First-principles data

Calculations on Zn2PCl2 (space group C2/m) with WC yield a hole mass (harmonic mean over directions) of 0.655 m_e. Calculations on MnZrF6 (manganese zirconium fluoride) (space group R-3, #148) with r2SCAN (remark: doubtful) yield a hole mass (harmonic mean over directions) of 1.881 m_e. Calculations on Au2HgSiS3Se (space group Cm, #8) with r2SCAN yield a hole mass (harmonic mean over directions) of 0.455 m_e and a median energy of the optical transitions of 4.778 eV. With rVV10, we obtain for phenanthrene (C14H10) a hole mass (harmonic mean over directions) of 2.050 m_e. With HISS, we obtain for BaCaTiSnO6 (space group F-43m, #216) (remark: doubtful) a hole mass (harmonic mean over directions) of 1.065 m_e. With r2SCAN, we obtain for Cu2ZnCdV2O8 (space group C2/m, #12) a hole mass (harmonic mean over directions) of 1.749 m_e, a highest zone-centre vibration of the computed cell of 841.7 cm⁻¹ and an energy of mixing from CuCdVO4 and CuZnVO4 in the Cmcm structure of 0.419 meV/atom. Calculations on Sr4Hf3O10 (strontium hafnium oxide) (space group I4/mmm, #139) (at 5 GPa) with rSCAN yield a hole mass (harmonic mean over directions) of 1.347 m_e. Calculations on CsRbCa2Sb2 (cesium rubidium calcium antimonide) (space group P4mm, #99) with HSE06 (remark: doubtful) yield a hole mass (harmonic mean over directions) of 2.236 m_e. Calculations on C4H5N2O3P (space group P21/c, #14) (at 3 GPa) with HSE06+D3(BJ) (remark: doubtful) yield a hole mass (harmonic mean over directions) of 2.587 m_e. With LDA, we obtain for Hf2GeSiO8 (space group P-4m2, #115) (+1% biaxial strain in the (001) plane) a hole mass (harmonic mean over directions) of 3.140 m_e. With r2SCAN+rVV10, we obtain for Rb4Li2BiSb (rubidium lithium bismuth antimonide) (space group Amm2, #38) (remark: doubtful) a hole mass (harmonic mean over directions) of 2.571 m_e. Calculations on C18H15ClF3NO (space group P1) with LDA (remark: doubtful) yield a hole mass (harmonic mean over directions) of 4.771 m_e. With PBEsol, we obtain for GdVO4 (gadolinium vanadium oxide) (space group I41/amd, #141) (remark: doubtful) a hole mass (harmonic mean over directions) of 5.544 m_e. Calculations on AlGa3Se2S2 (space group Pm, #6) with SCAN+rVV10 yield a hole mass (harmonic mean over directions) of 0.395 m_e. With PBEsol, we obtain for NaBiS2 (sodium bismuth sulfide) (space group R-3m, #166) (remark: doubtful) a hole mass (harmonic mean over directions) of 0.806 m_e. Calculations on NaMg2InS4 (sodium magnesium indium sulfide) (space group I-42m, #121) with PBEsol (remark: doubtful) yield a hole mass (harmonic mean over directions) of 0.755 m_e.